Calculations on monoclinic Al<sub>2</sub>Ge<sub>2</sub>O<sub>7</sub> in C2/m, No. 12 with r²SCAN yield a second-order elastic constant C<sub>44</sub> of 89.3 GPa, a second-order elastic constant C<sub>55</sub> of 73.5 GPa, a second-order elastic constant C<sub>66</sub> of 85.1 GPa, a second-order elastic constant C<sub>15</sub> of 40.0 GPa, a second-order elastic constant C<sub>25</sub> of -8.4 GPa and a second-order elastic constant C<sub>35</sub> of -26.4 GPa. Calculations on monoclinic In(O<sub>2</sub>)F<sub>4</sub> in C2/m, No. 12 with r2SCAN+rVV10 yield a second-order elastic constant C<sub>44</sub> of 18.0 GPa, a second-order elastic constant C<sub>55</sub> of 22.0 GPa, a second-order elastic constant C<sub>66</sub> of 22.2 GPa, a second-order elastic constant C<sub>15</sub> of 2.4 GPa, a second-order elastic constant C<sub>25</sub> of 0.0 GPa and a second-order elastic constant C<sub>35</sub> of 22.1 GPa. With r²SCAN, we obtain for HfZrMnRh in P4mm a second-order elastic constant C<sub>11</sub> of 315 GPa, a second-order elastic constant C<sub>12</sub> of 110 GPa, a second-order elastic constant C<sub>13</sub> of 107 GPa, a second-order elastic constant C<sub>33</sub> of 325 GPa, a second-order elastic constant C<sub>44</sub> of 63.1 GPa and a second-order elastic constant C<sub>66</sub> of 64.9 GPa. With r²SCAN, we obtain for orthorhombic Cs<sub>2</sub>CrO<sub>4</sub> in Pnma, No. 62 a second-order elastic constant C<sub>11</sub> of 42.9 GPa, a second-order elastic constant C<sub>12</sub> of 18.1 GPa, a second-order elastic constant C<sub>13</sub> of 17.2 GPa, a second-order elastic constant C<sub>22</sub> of 42.0 GPa, a second-order elastic constant C<sub>23</sub> of 16.9 GPa and a second-order elastic constant C<sub>33</sub> of 39.4 GPa. Calculations on monoclinic Ca<sub>2</sub>PtRuO<sub>6</sub> in C2/m, No. 12 with r²SCAN yield a second-order elastic constant C<sub>46</sub> of -22.8 GPa. With r²SCAN, we obtain for cubic ZrRu<sub>3</sub>B in Pm-3m, No. 221 a second-order elastic constant C<sub>11</sub> of 500 GPa, a second-order elastic constant C<sub>12</sub> of 128 GPa and a second-order elastic constant C<sub>44</sub> of 132 GPa. Calculations on Nb<sub>6</sub>Co<sub>7</sub> μ phase with r²SCAN yield a second-order elastic constant C<sub>11</sub> of 329 GPa, a second-order elastic constant C<sub>12</sub> of 140 GPa, a second-order elastic constant C<sub>13</sub> of 136 GPa, a second-order elastic constant C<sub>33</sub> of 314 GPa, a second-order elastic constant C<sub>44</sub> of 62.7 GPa and a second-order elastic constant C<sub>14</sub> of 6.1 GPa. With r2SCAN+rVV10, we obtain for trigonal ordered W<sub>0.5</sub>Mo<sub>0.5</sub>TeSe in P3m1, No. 156 a second-order elastic constant C<sub>11</sub> of 164 GPa, a second-order elastic constant C<sub>12</sub> of 35.2 GPa, a second-order elastic constant C<sub>13</sub> of 11.4 GPa, a second-order elastic constant C<sub>33</sub> of 47.1 GPa, a second-order elastic constant C<sub>44</sub> of 17.1 GPa and a second-order elastic constant C<sub>14</sub> of 0.0 GPa. With r2SCAN+rVV10, we obtain for C16H30N4O2S2 in P-1 a second-order elastic constant C<sub>45</sub> of 2.5 GPa, a second-order elastic constant C<sub>46</sub> of -0.6 GPa and a second-order elastic constant C<sub>56</sub> of -1.1 GPa. Calculations on tetragonal La<sub>12</sub>Y<sub>3</sub>In in P4/mmm, No. 123 with r²SCAN yield a second-order elastic constant C<sub>11</sub> of 43.5 GPa, a second-order elastic constant C<sub>12</sub> of 20.0 GPa, a second-order elastic constant C<sub>13</sub> of 20.5 GPa, a second-order elastic constant C<sub>33</sub> of 46.8 GPa, a second-order elastic constant C<sub>44</sub> of 26.7 GPa and a second-order elastic constant C<sub>66</sub> of 28.2 GPa. Calculations on triclinic YO<sub>2</sub> in P-1, No. 2 with r²SCAN yield a second-order elastic constant C<sub>24</sub> of 9.4 GPa, a second-order elastic constant C<sub>25</sub> of 2.3 GPa, a second-order elastic constant C<sub>26</sub> of 10.6 GPa, a second-order elastic constant C<sub>34</sub> of 4.8 GPa, a second-order elastic constant C<sub>35</sub> of 21.8 GPa and a second-order elastic constant C<sub>36</sub> of 4.8 GPa. Calculations on cubic V<sub>3</sub>Ni<sub>20</sub>B<sub>6</sub> in Fm-3m, No. 225 with r²SCAN yield a second-order elastic constant C<sub>11</sub> of 395 GPa, a second-order elastic constant C<sub>12</sub> of 188 GPa and a second-order elastic constant C<sub>44</sub> of 110 GPa. Calculations on orthoferrite TmFeO<sub>3</sub> with r2SCAN+U yield a second-order elastic constant C<sub>11</sub> of 367 GPa, a second-order elastic constant C<sub>12</sub> of 153 GPa, a second-order elastic constant C<sub>13</sub> of 149 GPa, a second-order elastic constant C<sub>22</sub> of 274 GPa, a second-order elastic constant C<sub>23</sub> of 128 GPa and a second-order elastic constant C<sub>33</sub> of 320 GPa. With r²SCAN, we obtain for monoclinic Cu<sub>4</sub>FeGe<sub>2</sub>S<sub>7</sub> in C2, No. 5 a second-order elastic constant C<sub>11</sub> of 130 GPa, a second-order elastic constant C<sub>12</sub> of 67.4 GPa, a second-order elastic constant C<sub>13</sub> of 49.3 GPa, a second-order elastic constant C<sub>22</sub> of 112 GPa, a second-order elastic constant C<sub>23</sub> of 70.1 GPa and a second-order elastic constant C<sub>33</sub> of 127 GPa. With r²SCAN, we obtain for orthorhombic TiMnCo in Imma, No. 74 a second-order elastic constant C<sub>44</sub> of 102 GPa, a second-order elastic constant C<sub>55</sub> of 106 GPa and a second-order elastic constant C<sub>66</sub> of 75.2 GPa. Calculations on triclinic Pb<sub>2</sub>Mn<sub>2</sub>CrO<sub>9</sub> in P-1, No. 2 with r2SCAN+U yield a second-order elastic constant C<sub>11</sub> of 187 GPa, a second-order elastic constant C<sub>12</sub> of 59.7 GPa, a second-order elastic constant C<sub>13</sub> of 51.2 GPa, a second-order elastic constant C<sub>22</sub> of 161 GPa, a second-order elastic constant C<sub>23</sub> of 31.1 GPa and a second-order elastic constant C<sub>33</sub> of 66.4 GPa. Calculations on tetragonal Zr<sub>4</sub>Ru<sub>5</sub>In in P4/mmm, No. 123 with r²SCAN yield a second-order elastic constant C<sub>11</sub> of 348 GPa, a second-order elastic constant C<sub>12</sub> of 114 GPa, a second-order elastic constant C<sub>13</sub> of 109 GPa, a second-order elastic constant C<sub>33</sub> of 342 GPa, a second-order elastic constant C<sub>44</sub> of 71.8 GPa and a second-order elastic constant C<sub>66</sub> of 84.5 GPa. With r²SCAN, we obtain for rhombohedral Bi<sub>3</sub>ScO<sub>6</sub> in R-3, No. 148 a second-order elastic constant C<sub>15</sub> of -5.5 GPa. Calculations on orthorhombic Pt<sub>3</sub>B in P222<sub>1</sub>, No. 17 with r²SCAN yield a second-order elastic constant C<sub>11</sub> of 333 GPa, a second-order elastic constant C<sub>12</sub> of 176 GPa, a second-order elastic constant C<sub>13</sub> of 263 GPa, a second-order elastic constant C<sub>22</sub> of 344 GPa, a second-order elastic constant C<sub>23</sub> of 176 GPa and a second-order elastic constant C<sub>33</sub> of 342 GPa. With r2SCAN+U, we obtain for monoclinic Cr<sub>2</sub>O(PO<sub>4</sub>) in C2/c, No. 15 a second-order elastic constant C<sub>46</sub> of -8.7 GPa. Calculations on tetragonal CuInGeS<sub>4</sub> in I-4, No. 82 with r²SCAN yield a second-order elastic constant C<sub>11</sub> of 62.8 GPa, a second-order elastic constant C<sub>12</sub> of 25.9 GPa, a second-order elastic constant C<sub>13</sub> of 38.9 GPa, a second-order elastic constant C<sub>33</sub> of 64.4 GPa, a second-order elastic constant C<sub>44</sub> of 34.9 GPa and a second-order elastic constant C<sub>66</sub> of 26.3 GPa. Calculations on orthorhombic CaPtZn<sub>2</sub> in Cmcm, No. 63 with r²SCAN yield a second-order elastic constant C<sub>44</sub> of 22.9 GPa, a second-order elastic constant C<sub>55</sub> of 29.8 GPa and a second-order elastic constant C<sub>66</sub> of 25.2 GPa. With r²SCAN, we obtain for MoMnAlC in P-3m1 a second-order elastic constant C<sub>11</sub> of 287 GPa, a second-order elastic constant C<sub>12</sub> of 76.4 GPa, a second-order elastic constant C<sub>13</sub> of 126 GPa, a second-order elastic constant C<sub>33</sub> of 310 GPa, a second-order elastic constant C<sub>44</sub> of 125 GPa and a second-order elastic constant C<sub>14</sub> of -5.2 GPa. With r²SCAN, we obtain for cubic InZr<sub>4</sub>S<sub>8</sub> in F-43m, No. 216 a second-order elastic constant C<sub>11</sub> of 78.1 GPa, a second-order elastic constant C<sub>12</sub> of 36.4 GPa and a second-order elastic constant C<sub>44</sub> of 24.5 GPa.